Computed values

Formula & Space group & Method & Mean atomic volume [Å^3/atom] \\
\hline
CdZnS2 & Pmc21 & PBEsol & 21.8 \\
Au$_{2}$CoLa$_{6}$Pt & P2$_{1}$/c & r²SCAN & 30.4 \\
Ti6SiC2 & P-6 & r²SCAN & 12.9 \\
RbCmS4 & P4/nbm & r2SCAN+rVV10 & 24.6 \\